1. NaZrS₂ in #194: DFT (PBE) cell volume (Z = 2) 159.7 Å³, volume per atom 19.96 Å³
2. Na₇B₃N₃Cl₇ in #25: r2SCAN meta-GGA unit cell volume 766.0 Å³, number of atoms in the cell 40